Computed values

formula; symmetry; method; result
Pb2ZrTiO6; Pmm2; MACE-MPA-0+D3(BJ) (machine-learned potential); "unit-cell volume (10 atoms) 140.3 Å³; volume per atom 14.03 Å³"
YbO; Fm-3m; PET-OMat-S (machine-learned potential); unit-cell volume (8 atoms) 104.0 Å³